Simulation summary

* K3InNp2S6 (C2/m): r2SCAN+rVV10 conduction-band effective mass along b 0.22 mₑ, effective electron mass in the a direction 0.22 mₑ, out-of-plane (⊥ ab) electron effective mass m* 20 mₑ
* C₁₃H₁₄N₂O₂ (P1̄, #2): r2SCAN+rVV10 electron effective mass at 16° from the b axis 7.5 mₑ, effective electron mass at 3° to the a* axis 29 mₑ, electron m* at 15° relative to the a–b plane normal 34 mₑ
* Tl₂KSbBr₆ (R3, #146): r2SCAN+rVV10 in-plane electron effective mass m*_ab 1.7 mₑ, electron mass parallel to the c-axis 1.8 mₑ
* C₈H₅CoKO₅ (C2/c, #15): r2SCAN+rVV10 electron effective mass along a direction 9° from [100] 10 mₑ, electron m* at 9° relative to the a–b plane normal 15 mₑ, conduction-band effective mass along b 25 mₑ
* MnCu₂O₅ (P1̄, #2): r2SCAN+U electron effective mass along a direction 4° from [100] 2.2 mₑ, electron effective mass at 22° from the b axis 9.9 mₑ, electron m* at 8° relative to the a–b plane normal 33 mₑ
* AgLaSrS₃ (P2₁/m, #11): r2SCAN+rVV10 electron effective mass along a direction 2° from [100] 0.51 mₑ, conduction-band effective mass along b 0.55 mₑ, electron m* at 2° relative to the a–b plane normal 6.5 mₑ
* NbTaNa₂N₄ (P2/m, #10): r2SCAN conduction-band effective mass along b 0.47 mₑ, effective electron mass at 3° to the a* axis 0.71 mₑ, conduction-band effective mass at 3° from the c axis 1.4 mₑ
* LaAl3O6 (C2/c): r2SCAN effective electron mass at 7° to the a* axis 0.48 mₑ, conduction-band effective mass along b 0.49 mₑ, conduction-band effective mass at 7° from the c axis 0.51 mₑ
* ZnBeTe2 (P-4m2): r2SCAN+rVV10 in-plane electron effective mass m*_ab 0.41 mₑ, electron mass parallel to the c-axis 0.23 mₑ
* PdCuLiO₄ (Imma, #74): r2SCAN effective electron mass in the a direction 3.1 mₑ, conduction-band effective mass along b 9.4 mₑ, electron mass parallel to the c-axis 12 mₑ
* RhHgNaF₆ (P3̄1c, #163): r2SCAN in-plane electron effective mass m*_ab 1.9 mₑ, electron mass parallel to the c-axis 0.97 mₑ
* Ce₂LiCsS₄ (Cmcm, #63): r2SCAN+rVV10 effective electron mass in the a direction 0.64 mₑ, conduction-band effective mass along b 1.1 mₑ, electron mass parallel to the c-axis 2.6 mₑ